r²SCAN+U+rVV10 run on Ni2Ge(BO3)2 (space group R-3) finished: elastic constant (C15) = -1.9 GPa
HSE06 run on rock-salt yttrium mononitride (space group Fm-3m, no. 225), +0.5% (001) biaxial strain finished: lowest optical phonon at the zone centre (negative if imaginary) = 186.9 cm⁻¹